Computed values

Task: estimate the PET-OMAD-S (machine-learned potential) result for Ti4Ru3Cu (Pmmm).
Answer: cell volume 112.8 Å³ and number of formula units Z 1

Q: What does DFT (r2SCAN) give for Ba$_{3}$As$_{2}$ (barium arsenide) (P$\bar{3}$m1, #164)?
A: The cell volume is 191.1 Å³ and the number of atoms in the cell is 5.

Task: estimate the DFT (r2SCAN) result for alpha-molybdenum disilicide.
Answer: unit cell volume 80.15 Å³ and number of formula units Z 2

Task: estimate the vdW-DF3-opt1 result for GeSe$_{2}$ (germanium diselenide) (I4$_{1}$/amd, #141).
Answer: volume of the conventional unit cell 257.0 Å³ and number of atoms in the cell 12

Task: estimate the N12 result for LiNbOsSn (F$\bar{4}$3m, #216).
Answer: volume of the conventional unit cell 247.1 Å³ and number of formula units Z 4

Task: estimate the HISS result for Sc$_{6}$CN$_{2}$ (C2/m, #12).
Answer: volume of the conventional unit cell (Z = 2) 293.2 Å³

Task: estimate the SevenNet-0 (machine-learned potential) result for Pt$_{2}$NiCu (P$\bar{6}$m2, #187).
Answer: volume of the conventional unit cell 55.50 Å³, number of formula units Z 1 and volume per atom 13.87 Å³

Q: What does MACE-MPA-0 (machine-learned potential) give for Y3AlO6 (Cm)?
A: The unit cell volume (Z = 2) is 272.2 Å³.

Task: estimate the DFT (r2SCAN) result for monoclinic Cu$_{6}$Sn$_{5}$.
Answer: unit-cell volume 777.0 Å³ and number of formula units Z 4

Q: What does DFT (r2SCAN) give for Ta$_{10}$Ga$_{6}$B (P$\bar{3}$1m, #162)?
A: The volume of the conventional unit cell (Z = 1) is 271.1 Å³.

Q: What does DFT (r2SCAN) give for CdGeAs$_{2}$ (cadmium germanium arsenide) (P$\bar{4}$m2, #115)?
A: The unit cell volume (4 atoms) is 101.8 Å³.

Q: What does MS1 give for Au$_{2}$PdIn (I4/mmm, #139)?
A: The unit cell volume (8 atoms) is 136.5 Å³.